According to r2SCAN, triclinic BaAg2SiSeS3 in P1 has a phonon contribution to the entropy (T = 50 K) of 59.2 J/(mol K), a phonon contribution to the entropy (T = 100 K) of 130.4 J/(mol K), a phonon contribution to the entropy (T = 200 K) of 232.8 J/(mol K), a phonon contribution to the entropy (T = 298 K) of 303.2 J/(mol K), a phonon contribution to the entropy (T = 600 K) of 435.2 J/(mol K) and a phonon contribution to the entropy (T = 1000 K) of 536.0 J/(mol K).
At the r2SCAN+U level, monoclinic CuCo(PO4)2 in P21/m shows a phonon contribution to the entropy (T = 50 K) of 12 J/(mol K), a phonon contribution to the entropy (T = 100 K) of 44 J/(mol K), a phonon contribution to the entropy (T = 200 K) of 121 J/(mol K), a phonon contribution to the entropy (T = 298 K) of 190 J/(mol K), a phonon contribution to the entropy (T = 600 K) of 352 J/(mol K) and a phonon contribution to the entropy (T = 1000 K) of 491 J/(mol K).
At the r2SCAN+rVV10 level, GaSiS3 in P-31m shows a phonon contribution to the entropy (T = 50 K) of 10.0 J/(mol K), a phonon contribution to the entropy (T = 100 K) of 36.0 J/(mol K), a phonon contribution to the entropy (T = 200 K) of 87.5 J/(mol K), a phonon contribution to the entropy (T = 298 K) of 127.5 J/(mol K), a phonon contribution to the entropy (T = 600 K) of 207.5 J/(mol K) and a phonon contribution to the entropy (T = 1000 K) of 269.5 J/(mol K).
At the r2SCAN level, Zn2TeS in Cm shows a phonon contribution to the entropy (T = 50 K) of 19.2 J/(mol K), a phonon contribution to the entropy (T = 100 K) of 52.4 J/(mol K), a phonon contribution to the entropy (T = 200 K) of 105.6 J/(mol K), a phonon contribution to the entropy (T = 298 K) of 141.6 J/(mol K), a phonon contribution to the entropy (T = 600 K) of 209.2 J/(mol K) and a phonon contribution to the entropy (T = 1000 K) of 259.6 J/(mol K).
According to r2SCAN, orthorhombic BaCaV2O7 in Pnma has a phonon contribution to the entropy (T = 50 K) of 28 J/(mol K), a phonon contribution to the entropy (T = 100 K) of 79 J/(mol K), a phonon contribution to the entropy (T = 200 K) of 175 J/(mol K), a phonon contribution to the entropy (T = 298 K) of 250 J/(mol K), a phonon contribution to the entropy (T = 600 K) of 411 J/(mol K) and a phonon contribution to the entropy (T = 1000 K) of 543 J/(mol K).
According to r2SCAN, monoclinic Na2AgF4 in P21/c has a phonon contribution to the entropy (T = 50 K) of 17.5 J/(mol K), a phonon contribution to the entropy (T = 100 K) of 58.1 J/(mol K), a phonon contribution to the entropy (T = 200 K) of 137.2 J/(mol K), a phonon contribution to the entropy (T = 298 K) of 196.0 J/(mol K), a phonon contribution to the entropy (T = 600 K) of 310.8 J/(mol K) and a phonon contribution to the entropy (T = 1000 K) of 398.3 J/(mol K).
According to r2SCAN, monoclinic gold(III) phosphate (AuPO4) in C2/c has a phonon contribution to the entropy (T = 50 K) of 12.0 J/(mol K), a phonon contribution to the entropy (T = 100 K) of 31.8 J/(mol K), a phonon contribution to the entropy (T = 200 K) of 71.4 J/(mol K), a phonon contribution to the entropy (T = 298 K) of 105.6 J/(mol K), a phonon contribution to the entropy (T = 600 K) of 186.0 J/(mol K) and a phonon contribution to the entropy (T = 1000 K) of 255.6 J/(mol K).
At the r2SCAN level, Sc4Rh7Ge6 in Im-3m shows a phonon contribution to the entropy (T = 50 K) of 36 J/(mol K), a phonon contribution to the entropy (T = 100 K) of 155 J/(mol K), a phonon contribution to the entropy (T = 200 K) of 376 J/(mol K), a phonon contribution to the entropy (T = 298 K) of 529 J/(mol K), a phonon contribution to the entropy (T = 600 K) of 814 J/(mol K) and a phonon contribution to the entropy (T = 1000 K) of 1028 J/(mol K).
According to r2SCAN+rVV10, La3CuSiSe7 in P63 has a phonon contribution to the entropy (T = 50 K) of 58 J/(mol K), a phonon contribution to the entropy (T = 100 K) of 170 J/(mol K), a phonon contribution to the entropy (T = 200 K) of 337 J/(mol K), a phonon contribution to the entropy (T = 298 K) of 446 J/(mol K), a phonon contribution to the entropy (T = 600 K) of 649 J/(mol K) and a phonon contribution to the entropy (T = 1000 K) of 800 J/(mol K).
According to r2SCAN, Li4Zn(NH2)6 in C2221 has a phonon contribution to the entropy (T = 50 K) of 18 J/(mol K), a phonon contribution to the entropy (T = 100 K) of 62 J/(mol K), a phonon contribution to the entropy (T = 200 K) of 172 J/(mol K), a phonon contribution to the entropy (T = 298 K) of 278 J/(mol K), a phonon contribution to the entropy (T = 600 K) of 529 J/(mol K) and a phonon contribution to the entropy (T = 1000 K) of 750 J/(mol K).
At the r2SCAN level, CaIrTeO6 in P-31c shows a phonon contribution to the entropy (T = 50 K) of 10.8 J/(mol K), a phonon contribution to the entropy (T = 100 K) of 39.6 J/(mol K), a phonon contribution to the entropy (T = 200 K) of 105.3 J/(mol K), a phonon contribution to the entropy (T = 298 K) of 164.7 J/(mol K), a phonon contribution to the entropy (T = 600 K) of 297.0 J/(mol K) and a phonon contribution to the entropy (T = 1000 K) of 405.9 J/(mol K).
At the r2SCAN level, triclinic Ga7AlO12 in P-1 shows a phonon contribution to the entropy (T = 50 K) of 12 J/(mol K), a phonon contribution to the entropy (T = 100 K) of 64 J/(mol K), a phonon contribution to the entropy (T = 200 K) of 198 J/(mol K), a phonon contribution to the entropy (T = 298 K) of 324 J/(mol K), a phonon contribution to the entropy (T = 600 K) of 614 J/(mol K) and a phonon contribution to the entropy (T = 1000 K) of 854 J/(mol K).